TeMoO6 (Cmcm) was studied in DFT (PBE), where its conventional cell volume equals 443.3 Å³, its number of atoms in the cell equals 32 and its volume per atom equals 13.85 Å³.

CsRbBi2S4 (cesium rubidium bismuth sulfide) (#5) was studied in hybrid DFT (HSE06), where its conventional cell volume equals 589.1 Å³ and its number of formula units Z equals 2.

Within r²SCAN+rVV10, K2PdBr4 (potassium palladium bromide) (#123) is found to have a conventional cell volume (7 atoms) of 228.0 Å³.

Within DFT (r2SCAN), Mg2Pd3Au3 (Pmmm) is found to have a conventional cell volume of 128.6 Å³ and a number of atoms in the cell of 8.

Within r²SCAN+rVV10, B2 TiRu is found to have a conventional cell volume (2 atoms) of 28.73 Å³.

Within DFT (LDA), intermetallic ZrCoBi (#216) is found to have a conventional cell volume (12 atoms) of 226.0 Å³ and a volume per atom of 18.83 Å³.

Within DFT (r2SCAN), intermetallic NbV3Mn6 (#123) is found to have a conventional cell volume of 142.3 Å³ and a number of formula units Z of 1.

Al2O3 (aluminum oxide) (#15) was studied in rigid-ion Morse (force field), where its conventional cell volume equals 219.0 Å³ and its number of atoms in the cell equals 20.

intermetallic ZrTi4Ru5 (#123) was studied in DFT (r2SCAN), where its conventional cell volume equals 150.0 Å³, its number of formula units Z equals 1 and its volume per atom equals 15.00 Å³.

Within DFT (r2SCAN), LiY2SbO6 (#146) is found to have a conventional cell volume (hexagonal axes, 30 atoms) of 383.4 Å³.

Within DFT (PBEsol), In6GaP2As5 (#160) is found to have a conventional cell volume (hexagonal axes) of 1118 Å³ and a number of formula units Z of 3.

intermetallic BaPt2In9 (#191) was studied in DFT (r2SCAN), where its conventional cell volume equals 309.1 Å³, its number of formula units Z equals 1 and its volume per atom equals 25.76 Å³.